| Crystal | Space group | Method | Result |
|---|---|---|---|
| Bi3In3Sc10 | P-62m, hexagonal | r²SCAN | electric field gradient (EFG) Vzz at indium nuclei 11.5 ×10²¹ V/m²; electric field gradient asymmetry η at the indium nucleus 0.35; In quadrupolar coupling constant CQ (absolute value) 215 MHz; highest In NQR frequency 35.5 MHz; electric field gradient (EFG) Vzz at bismuth nuclei 24.6 ×10²¹ V/m²; electric field gradient asymmetry η at the bismuth nucleus 0.05 |
| Pd3Ni2O8 | C2/m, monoclinic | r2SCAN+U | electric field gradient (EFG) Vzz at nickel nuclei 3.10 ×10²¹ V/m²; electric field gradient asymmetry η at the nickel nucleus 0.09; Ni quadrupolar coupling constant CQ (absolute value) 12.1 MHz; highest Ni NQR frequency 6.07 MHz |